First-principles data

* K₄CuP₂S₈ (P1̄): HSE06 calculated electronic band gap 1.92 eV
* FeTe₃O₇Cl (P2₁/c): HSE06 calculated electronic band gap 3.36 eV
* CuRhTe₄ (P2/m): r²SCAN+rVV10 calculated electronic band gap 0.00 eV
* Cs₃CdH₅ (I4/mcm): HISS calculated electronic band gap 3.99 eV
* CoPO4 (Pnma): GW (G₀W₀@r²SCAN) calculated electronic band gap 1.97 eV
* MgCoSi₂O₆ (C2/c): HSE06 calculated electronic band gap 4.53 eV
* Rb₃AcPu₂O₉ (P3̄m1): r2SCAN calculated electronic band gap 0.74 eV
* In₇N₃As₃Sb (Imm2), [001] axis strained uniaxially by -2.4%: HSE06 calculated electronic band gap 0.00 eV